{"formula": "wurtz-stannite AgCd2GaSe4", "sg": "Pmn21", "xc": "HSE06 + spin-orbit coupling", "undoped Seebeck coefficient at 900 K [μV/K]": -654}
{"formula": "melt-quenched amorphous Si0.62Ba0.33Sr0.05O0.896N0.483", "xc": "DFT-r2SCAN", "remark": "a learned potential made the glass", "dielectric constant κ (static)": 9.852}
{"formula": "ordered Mg0.25Cd0.5Hg0.25Se", "sg": "P3m1", "xc": "PET-OMat-S (machine-learned potential)", "remark": "without LO-TO splitting", "highest Γ-point phonon frequency [cm-1]": 273}
{"formula": "krypton", "sg": "Fm-3m", "xc": "rVV10", "energy relative to hcp [meV/atom]": 0.02}
{"formula": "Sr3Ga2P4", "sg": "Pnnm", "case": "holes", "xc": "r2SCAN + spin-orbit coupling", "remark": "The undoped crystal's own electrons and holes change the coefficient by 10 μV/K or more up to 10¹⁹ per cm³ at 900 K, and the second set's often at heavier doping and lower temperature too. Those values hang on the gap, and on giving electrons and holes the same relaxation time. r2SCAN usually makes a gap too narrow. HSE06 gives these bands a gap of 1.20 eV", "largest ratio of power factor to scattering time at 300 K [×10¹⁰ W/(m K² s)]": 7.3, "largest ratio of power factor to scattering time at 600 K [×10¹⁰ W/(m K² s)]": 16, "largest ratio of power factor to scattering time at 900 K [×10¹⁰ W/(m K² s)]": 23}
{"formula": "Sr6SnO8", "sg": "Fm-3m", "case": "Sn vacancy defect", "xc": "r2SCAN with HSE06 band edges", "unpaired electron number in the q = +3 state": 1, "unpaired electron number in the q = +1 state": 1, "unpaired electron number in the q = 0 state": 0.00, "unpaired electron number in the q = -1 state": 1, "unpaired electron number in the q = -2 state": 2, "unpaired electron number in the q = -3 state": 1}
{"formula": "Hf3Zr3Ta2N2", "sg": "Fmmm", "xc": "DFT-HSE06", "DOS within ~0.2 eV of EF [states/eV per atom]": 0.447}
{"formula": "NbSbO4", "sg": "Pna21", "experiment": "refractive index 2.42 (stibiocolumbite, at 589 nm, least principal value)", "xc": "HSE06+D3", "remark": "of the electrons alone, at long wavelengths", "optical refractive index": 2.31, "n_max − n_min": 0.0489}
{"formula": "orthorhombic silicon disulfide", "sg": "Ibam", "case": "Cl-for-S substitution", "xc": "r2SCAN+rVV10 with HSE06 band edges", "unpaired electron number in the q = +1 state": 0.00, "unpaired electron number in the q = 0 state": 1, "unpaired electron number in the q = -1 state": 0.00}
{"formula": "Ca3Si9B36C", "sg": "R3m", "xc": "DFT-r2SCAN", "conduction-band density-of-states effective mass [m_e]": 1.1, "CB effective density of states at 300 K [per cm³]": 2.9e+19, "gap to the next-higher conduction band [eV]": 0.34, "effective mass (holes) [m_e]": 0.87, "density-of-states mass md* for holes [m_e]": 1.9, "effective DOS Nv (T = 300 K) [per cm³]": 6.7e+19}
{"formula": "C13H23BN2", "sg": "P21", "xc": "r2SCAN+rVV10", "average volume per atom [Å^3/atom]": 7}
{"formula": "Ti3Si4C7", "sg": "R3m", "case": "under biaxial strain of -1% in the (10-10) plane", "xc": "DFT-PBEsol", "energy difference ΔE with respect to the unstrained lattice [meV/atom]": 3.017, "average of the two in-plane principal stresses (tension taken as positive) [GPa]": -4.294}
{"formula": "CaCuO2", "sg": "P21/m", "xc": "DFT-r2SCAN", "lattice parameter along the a axis [Å]": 3.499, "b [Å]": 4.407, "c-axis length [Å]": 6.687, "theoretical density [g/cm³]": 4.524, "average nearest-neighbor distance [Å]": 1.952, "cell angle beta (conventional cell) [degrees]": 105.1}
{"formula": "Sr2MnRh3As4", "sg": "P-4m2", "xc": "DFT-r2SCAN", "average QTAIM atomic volume of Sr [Å³]": 17.7, "average QTAIM atomic volume of Mn [Å³]": 13.8, "average QTAIM atomic volume of Rh [Å³]": 19.9, "average QTAIM atomic volume of As [Å³]": 20.8}
{"formula": "Ca2AuAl", "sg": "P21/m", "xc": "DFT-r2SCAN", "Im ε_inter at ħω = 3 eV": 4.4, "Im ε_inter at ħω = 5 eV": 4.2}
{"formula": "BaPtSi", "sg": "P21/c", "xc": "DFT-r2SCAN", "free-carrier plasma energy without interband screening [eV]": 2.28, "minimum Drude plasma frequency over polarization directions [eV]": 1.82, "ħω of the lowest plasmon [eV]": 11.02, "plasmonic quality factor −ε1/ε2 at 633 nm": 0.04, "solar absorptance of an opaque sample [%]": 53, "daylight transmission at 10 nm thickness [%]": 42}